Calculated properties

At the AM05+SOC level, D03 trimanganese silicide (remark: doubtful) shows a net moment per formula unit of 1.10 μB.
According to r²SCAN, rhombohedral MgLiH₃ in R3c, rhombohedral has a net moment per formula unit of 0.00 μB.
At the r²SCAN level, tetragonal Co₄Eu₂GeSi₃ in P4mm, tetragonal shows a net moment per formula unit of 0.07 μB.
At the r²SCAN level, orthorhombic Mo₂EuTlO₈ in Pbcn, orthorhombic shows a net moment per formula unit of 6.0 μB.
At the r²SCAN level, Lu2Ru2O7 in Fd-3m shows a net moment per formula unit of 0.00 μB.
At the r²SCAN+rVV10 level, KTh2Te6 in Amm2 shows a net moment per formula unit of 0.00 μB.
At the r²SCAN level, trigonal Hf₂C in P-3m1, trigonal shows a net moment per formula unit of 0.00 μB.
At the r²SCAN level, tetragonal Hf₄N₅ in I4/m, tetragonal shows a net moment per formula unit of 0.00 μB.
According to r²SCAN, OsIr in R-3m has a net moment per formula unit of 0.00 μB.
According to r²SCAN, Li3Tl2Al2F11 in P1 has a net moment per formula unit of 0.00 μB.
According to PBE, tetragonal Zr₂SiSb₃ in P-4m2, tetragonal has a net moment per formula unit of 0.00 μB.
According to r²SCAN, tetragonal Y₄Sb₃O in P4/nmm, tetragonal has a net moment per formula unit of 0.00 μB.
At the HSEsol level, monoclinic CrCsP₂Te₇ in C2, monoclinic (remark: another spin order may be lower) shows a net moment per formula unit of 3.00 μB.
At the r²SCAN level, orthorhombic Ca₇B₂ in Pmc2₁, orthorhombic (remark: the magnetic order is undecided) shows a net moment per formula unit of 0.13 μB.
According to r²SCAN, rhombohedral Pa₂O₄F in R-3m, rhombohedral has a net moment per formula unit of 1.00 μB.
At the HSE06+D3 level, trigonal HgSb₄Te₇ in P-3m1, trigonal shows a net moment per formula unit of 0.00 μB.